First-principles data

formula; space group; system; method; average sphere-integrated spin moment magnitude per Co atom [Bohr magnetons]; average sphere-integrated spin moment magnitude per Ni atom [Bohr magnetons]; average sphere-integrated spin moment magnitude per Mn atom [Bohr magnetons]
Co0.5Ni1.5MnGa; Fm-3m; disordered solid solution; DFT-r2SCAN; 1.46; 0.67; 3.57